Calculated properties

Compound  Symmetry  System  Theory  Remark  Result
Na1 Nb6 Te8  P-3  -  r²SCAN  -  formation energy -0.6 eV/atom
ordered Mg0.75Cd0.25Te  P-43m  Al substituting for Mg  HSE06  further charges may be stable  transition level above valence band (+1/-1) 2.65 eV; transition level below conduction band (+1/-1) 0.11 eV
Ba1 Cs1 S4 V1  Pnma  -  r²SCAN+rVV10  -  gap slope with pressure -46.4 meV/GPa; calculated gap slope with log volume 1.22 eV; calculated least direct gap slope with log volume 1.24 eV; hydrostatic bulk modulus 26.3 GPa
Au1 S1 Tl1  Pmma  -  r²SCAN+rVV10  -  band centre from the valence band top (filled shells, S 3p) -3.12 eV
B1 Pt3 Zn1  R-3m  -  r²SCAN  -  elastic constant (C11) 330 GPa; elastic constant (C12) 159 GPa; elastic constant (C13) 116 GPa; elastic constant (C33) 260 GPa; elastic constant (C44) 44.7 GPa; elastic constant (C14) 1.0 GPa
BaLaInO4  P21/c  -  HSE06  -  electronic permittivity 3.99; refractive index 2.00; birefringence 0.016; reflectance below the gap 0.111; electronic polarisability 13.6 Å³ per formula unit
Ca4 O9 Ru2 (001) surface  P2_1/c  outermost layer O, subsurface O and O, from the bulk band edges  HSE06  -  surface electron affinity 3.8 eV
Ge2 O7 Ra2 Zn1  P-42_1m  -  r²SCAN  -  field gradient Vzz (Ge) 8.55 ×10²¹ V/m²; field gradient's asymmetry (Ge) 0.72; quadrupole coupling size (Ge) 40.5 MHz; highest NQR line (Ge) 6.46 MHz
KRbIn2As2O  Cm  +1.5% shear strain between [010] and [100]  HSE06  without LO-TO splitting  highest zone-center phonon frequency 591 cm-1
Ba1 F6 Ga1 In1  P3m1  Si substituting for Ga  r²SCAN with HSE06 band edges  -  zero phonon line (hole capture at charge 0) 3.89 eV; relaxation energy (hole capture at charge 0) 2.47 eV; mean phonon energy (hole capture at charge 0) 35 meV; lower bound on the Huang Rhys factor (hole capture at charge 0) 70.1; classical barrier to nonradiative capture (hole capture at charge 0) 0.20 eV; emission peak if radiative (hole capture at charge 0) 1.42 eV
calcite-type FeBO3  -  O 1s core level  r²SCAN+U  -  binding energy from the valence band top 528.79 eV
Al1 Sb1 Se3  C2/m  using the AlAsSe3 cell parameters  rVV10  -  lowest optical phonon at the zone centre (negative if imaginary) 40.35 cm⁻¹
TlDySe2  R-3m  -  r²SCAN+rVV10  -  mean on site force constant (Tl) 26 N/m; mean on site force constant (Dy) 117 N/m; mean on site force constant (Se) 85 N/m
Al2 B3 In3 P8  P222  -1% (010) biaxial strain  r²SCAN  -  longest distance from P to its first shell of neighbours 2.466 Å; strain normal to the (010) plane 0.906 %
Ti5ZnB3N2  Cmcm  -  r²SCAN  -  shear modulus 167 GPa; Young's modulus 396 GPa
LiMgAuSe2  Pccm  -  r²SCAN  -  lowest optical phonon at the zone centre (negative if imaginary) 38.11 cm⁻¹; mean electronic relative permittivity 5.723; long-wavelength refractive index (mean over directions) 2.392
Hf2 N2 S1  Immm  holes  HSE06+SOC  -  highest power factor over relaxation time (300 K) 7.2 ×10¹⁰ W/(m K² s); highest power factor over relaxation time (600 K) 17 ×10¹⁰ W/(m K² s); highest power factor over relaxation time (900 K) 27 ×10¹⁰ W/(m K² s)
Ca1 P1 Ru1  P4/nmm  -  HSE06  -  density of states within about 0.2 eV of the Fermi level 0.545 states/eV per atom
Ba2 La1 O6 Ta1  P2_1/c  +1.2% (010) biaxial strain  r²SCAN  -  volume 16 Å³/atom
Ba2 N4 Na1 Tc1  Pmmn  -  r²SCAN  -  electrons per atom (filled shells, Ba 5p) 5.9; band centre from the valence band top (filled shells, Ba 5p) -11.94 eV; electrons per atom (filled shells, Tc 4d) 4.7; band centre from the valence band top (filled shells, Tc 4d) -4.06 eV; electrons per atom (filled shells, N 2p) 4.3; band centre from the valence band top (filled shells, N 2p) -1.94 eV
Ba4 I1 Sb1 Te2  I4/mmm  -  LAK  doubtful  mean electron effective mass 0.38 m_e
Br2 C1 N2 Sr2  C2/m  -  HSE06  -  calculated least direct gap 5.68 eV; calculated band gap with spin-orbit coupling 5.19 eV
La3 P4 Y1  Cmmm  -  r²SCAN+rVV10  -  absorption of a small sphere in water (400 to 700 nm) 11 μm²/μm³; absorption of a small sphere in water (700 to 1350 nm) 4.7 μm²/μm³
K1 Na1 Pa1 Te3  P2_1/m  -  r²SCAN+rVV10  -  sizes of spin moments (with spin-orbit coupling, Pa) 0.94 μB